OTeTh (P4/nmm, #129)
functional: vdW-DF3-opt2
cell volume V: 129.1 Å³
number of formula units Z: 2

half-Heusler BiMgNi (F-43m, #216)
functional: PBE
unit-cell volume (Z = 4): 247.3 Å³

CoMn<sub>2</sub>Ni<sub>4</sub> (Imm2, #44)
functional: PBEsol
remark: doubtful
conventional cell volume (14 atoms): 147.4 Å³

chalcopyrite AgAlSe<sub>2</sub>
functional: SCAN
unit cell volume (Z = 4): 390.4 Å³

CaO<sub>6</sub>Ru<sub>2</sub> (P-31m, #162)
functional: MACE-MPA-0 (machine-learned potential)
unit cell volume (Z = 1): 119.5 Å³

As<sub>7</sub>In<sub>23</sub>MoSeTe<sub>24</sub> (Cm, #8)
functional: r²SCAN+rVV10
unit cell volume (Z = 2): 3748 Å³
volume per atom: 33.46 Å³

CeVB3 (P21/m)
functional: r2SCAN
unit cell volume (Z = 2): 109.2 Å³

Co<sub>2</sub>CuNi (P3m1, #156)
functional: EAM (force field)
unit cell volume: 45.07 Å³
number of formula units Z: 1

Ge<sub>2</sub>In<sub>3</sub>IrMg<sub>3</sub> (P-62m, #189)
functional: r2SCAN
unit cell volume (9 atoms): 183.8 Å³

Ga<sub>3</sub>N<sub>7</sub>Sc<sub>4</sub> (R-3m, #166)
functional: PBEsol
unit cell volume (hexagonal axes, Z = 3): 437.1 Å³

NbCu (P63/mmc)
functional: PET-OMat-S (machine-learned potential)
unit-cell volume: 66.76 Å³
number of formula units Z: 2
volume per atom: 16.69 Å³

Cu<sub>2</sub>SiTe<sub>3</sub> (Imm2, #44)
functional: r2SCAN
cell volume: 312.2 Å³
number of formula units Z: 2

AlF<sub>6</sub>Na<sub>3</sub> (Immm, #71)
functional: r2SCAN
unit cell volume (Z = 2): 245.8 Å³

Au<sub>2</sub>Hf<sub>2</sub>PdPt<sub>3</sub> (C222, #21)
functional: PBEsol
cell volume V: 260.9 Å³
number of atoms in the cell: 16

Mn<sub>2</sub>Si<sub>12</sub>V (C2/c, #15)
functional: PBE
unit cell volume (Z = 4): 844.2 Å³

NbSiW (Pnma, #62)
functional: r2SCAN
cell volume V: 186.4 Å³
number of atoms in the cell: 12